| Compound | Symmetry | Functional | Result |
|---|---|---|---|
| cubic MgPdAuSn | F4̄3m, #216 | r2SCAN | mean atoms-in-molecules (AIM) basin volume for Mg 5.7 Å^3; mean atoms-in-molecules (AIM) basin volume for Pd 21.6 Å^3; mean atoms-in-molecules (AIM) basin volume for Au 24.9 Å^3; mean atoms-in-molecules (AIM) basin volume for Sn 19.2 Å^3 |
| orthorhombic Y₂B₃C | Pmm2, #25 | r2SCAN | mean atoms-in-molecules (AIM) basin volume for Y 13.3 Å^3; mean atoms-in-molecules (AIM) basin volume for B 9.5 Å^3; mean atoms-in-molecules (AIM) basin volume for C 13.1 Å^3 |
| rhombohedral Sc₂Te₃ | R3̄m, #166 | r2SCAN+rVV10 | mean atoms-in-molecules (AIM) basin volume for Sc 12.0 Å^3; mean atoms-in-molecules (AIM) basin volume for Te 42.0 Å^3 |
| hexagonal MnPtZn | P6̄2m, #189 | r2SCAN | mean atoms-in-molecules (AIM) basin volume for Mn 11.4 Å^3; mean atoms-in-molecules (AIM) basin volume for Pt 20.5 Å^3; mean atoms-in-molecules (AIM) basin volume for Zn 12.4 Å^3 |